DFT (PBEsol) predicts that In$_2$SnGeGa$_2$Te$_6$ in Amm2 has a volume of the conventional unit cell of 659.9 Å³ and a number of formula units Z of 2.
r2SCAN meta-GGA predicts that Ru$_2$PtCu$_4$Al$_3$ in P3m1 has a volume of the conventional unit cell (Z = 1) of 147.7 Å³ and a volume per atom of 14.77 Å³.
MS-PBEl predicts that Ta$_4$Pt$_3$ in P6/mmm has a volume of the conventional unit cell of 115.4 Å³ and a number of atoms in the cell of 7.
r2SCAN meta-GGA gives CsN$_2$ in I4/mmm a volume of the conventional unit cell (6 atoms) of 155.0 Å³.
PET-OMAD-S (machine-learned potential) predicts that Cu2ZrTe3 in C2/m has a volume of the conventional unit cell (Z = 4) of 580.3 Å³.
r2SCAN meta-GGA gives MgSn$_2$P$_2$ in Cmc2$_1$ a volume of the conventional unit cell (20 atoms) of 502.0 Å³ and a volume per atom of 25.10 Å³.
PET-OMat-S+D3(BJ) (machine-learned potential) gives AsPTe$_3$ in Cm a volume of the conventional unit cell of 529.2 Å³, a number of atoms in the cell of 20 and a volume per atom of 26.46 Å³.
r2SCAN meta-GGA predicts that Na$_3$Ge$_5$SbO$_{14}$ in P321 has a volume of the conventional unit cell of 292.8 Å³, a number of formula units Z of 1 and a volume per atom of 12.73 Å³.
r2SCAN meta-GGA gives Y$_8$RhZn$_2$ in C2/m a volume of the conventional unit cell of 587.4 Å³ and a number of atoms in the cell of 22.
r2SCAN meta-GGA gives VAl in Cmmm a volume of the conventional unit cell of 58.16 Å³ and a number of formula units Z of 2.
DFT-LDA gives Ag$_2$AlGaSSe$_3$ in P1 a volume of the conventional unit cell of 180.5 Å³ and a number of formula units Z of 1.
r²SCAN+D3(BJ) predicts that Pt$_2$NiPdS$_8$ in P$\bar{1}$ has a volume of the conventional unit cell of 210.8 Å³ and a number of formula units Z of 1.
r²SCAN+rVV10 gives ZnIn3Al3SnN8 in P1 a volume of the conventional unit cell (16 atoms) of 205.1 Å³.
r²SCAN+rVV10 predicts that Ga$_2$RuO$_6$ in P4$_2$/mnm has a volume of the conventional unit cell of 181.8 Å³ and a number of formula units Z of 2.
r2SCAN meta-GGA predicts that Mn$_3$Fe$_3$Ga$_2$ in P$\bar{4}$m2 has a volume of the conventional unit cell (8 atoms) of 104.5 Å³ and a volume per atom of 13.06 Å³.
MACE-MPA-0 (machine-learned potential) gives Sr2Ta3O8 in C2/m a volume of the conventional unit cell of 377.9 Å³, a number of atoms in the cell of 26 and a volume per atom of 14.53 Å³.